Calculated properties

DFT-PBE run on D022-Ga3Ti finished: magnetic moment = 0.00 μB/formula unit
r2SCAN+rVV10 run on B12Cl2O17 (C2) finished: magnetic moment = 0.00 μB/formula unit
DFT-PBEsol run on Cu2MnSnTe4 (I-42m) (remark: other calculations of this phase find no net moment) finished: magnetic moment = 4.49 μB/formula unit
PBE0 run on Al35EuN35O (P3m1) (remark: the magnetic order is undecided) finished: magnetic moment = 7.00 μB/formula unit
DFT-r2SCAN run on CuO6Sr2V (Fm-3m) finished: magnetic moment = 0.00 μB/formula unit
DFT-r2SCAN run on Ti3Ru (Fm-3m) (remark: other calculations of this phase find no net moment) finished: magnetic moment = 2.87 μB/formula unit
DFT-PBE run on Co3Ir2 (Immm) (remark: another spin order may be lower) finished: magnetic moment = 4.77 μB/formula unit
DFT-r2SCAN run on AsCuNi14 (Amm2) finished: magnetic moment = 8.69 μB/formula unit